Computed values

At the r2SCAN level, Co23Rh24IrAs24 (Pm) shows a net magnetic moment per formula unit of 19.98 μB.
According to r²SCAN+U, tetragonal K4Mn3F10 (#139) has a net magnetic moment per formula unit of 0.00 μB.
According to r2SCAN, trigonal Mg5In (#164) has a net magnetic moment per formula unit of 0.00 μB.
According to r2SCAN, hexagonal Ti5Zn2GaN2 (#187) (remark: the magnetic order is undecided) has a net magnetic moment per formula unit of 0.00 μB.
At the MVS level, VTeI (P21/m) shows a net magnetic moment per formula unit of 2.00 μB.
According to r2SCAN, tetragonal VFe6Ni7 (#123) (remark: another spin order may be lower) has a net magnetic moment per formula unit of 20.77 μB.
At the PBE level, tetragonal Ba2HfMnO6 (#123) (remark: not the ground state) shows a net magnetic moment per formula unit of 3.02 μB.
According to r²SCAN+rVV10, tetragonal ZnIn2SiAs4 (#121) has a net magnetic moment per formula unit of 0.00 μB.
According to r2SCAN, monoclinic Os5As4S6 (#14) has a net magnetic moment per formula unit of 0.00 μB.
According to optB88-vdW, monoclinic Mn6Bi3SeS2 (#12) (remark: another spin order may be lower) has a net magnetic moment per formula unit of 24.92 μB.
At the HISS level, Tl2FeFCl3 (Immm) (remark: not the ground state) shows a net magnetic moment per formula unit of 4.00 μB.
At the PBEsol level, Fe5CoRh2 (P4/mmm) (remark: another spin order may be lower) shows a net magnetic moment per formula unit of 17.80 μB.
At the r²SCAN+rVV10 level, α-YSF (P4/nmm) shows a net magnetic moment per formula unit of 0.00 μB.
At the r2SCAN level, Ba2InRhO6 (Fm-3m) shows a net magnetic moment per formula unit of 2.0 μB.
According to r2SCAN, triclinic Li4WO5 (#2) has a net magnetic moment per formula unit of 0.00 μB.
According to PBE+U, LaLuCr2O6 (Pmc21) has a net magnetic moment per formula unit of 0.00 μB.
According to r²SCAN+U, CsMoP2O7 (P21/c) has a net magnetic moment per formula unit of 0.00 μB.
At the r²SCANh level, CdHfN2 (R-3m) shows a net magnetic moment per formula unit of 0.00 μB.
At the r²SCAN+rVV10 level, monoclinic K2CoBr4 (#11) shows a net magnetic moment per formula unit of 0.00 μB.
According to r2SCAN, tetragonal NaBiS2 (#141) has a net magnetic moment per formula unit of 0.00 μB.
According to r2SCAN, rhombohedral Ta8WN9 (#160) has a net magnetic moment per formula unit of 0.00 μB.
According to MS0, trigonal Nd2O2S (#164) (remark: other calculations of this phase find no net moment) has a net magnetic moment per formula unit of 6.00 μB.
At the r²SCAN+rVV10 level, orthorhombic HfGeTe4 (#36) shows a net magnetic moment per formula unit of 0.00 μB.
According to r²SCAN+rVV10, KCuS (P63/mmc) has a net magnetic moment per formula unit of 0.00 μB.
At the PBEsol level, rhombohedral CdMnTe2 (#160) (remark: not the ground state) shows a net magnetic moment per formula unit of 5.00 μB.
At the r2SCAN level, AuCr2Se4 (Fd-3m) shows a net magnetic moment per formula unit of 5.44 μB.
At the r2SCAN level, trigonal RbHf2Ti3C4O2 (#164) shows a net magnetic moment per formula unit of 0.00 μB.
According to PBE, orthorhombic ZrSi2N4 (#74) has a net magnetic moment per formula unit of 0.00 μB.
At the PBE level, rhombohedral Ce5Fe2B6 (#166) shows a net magnetic moment per formula unit of 0.00 μB.
According to r²SCAN0, lacunar spinel AlV4S8 (#216) (remark: in its own antiferromagnetic order) has a net magnetic moment per formula unit of 0.00 μB.
At the r²SCAN+U level, monoclinic Fe2WO6 (#9) shows a net magnetic moment per formula unit of 0.00 μB.
At the r2SCAN level, MgZr2O5 (Cmcm) shows a net magnetic moment per formula unit of 0.00 μB.